Calculated properties

formula & symmetry & system & functional & result \\
\hline
Hf2(AsO4)2(SO4) & Cc & - & r2SCAN & mean Bader effective charge Q_B of Hf 2.84 e; mean Bader effective charge Q_B of As 2.97 e; mean Bader effective charge Q_B of S 4.17 e; mean Bader effective charge Q_B of O -1.32 e \\
tetragonal Ti4NbCo5 & P4/mmm & under an applied pressure of 12 GPa & rMS-RPBEl & spin polarization near E_F 29.21 % \\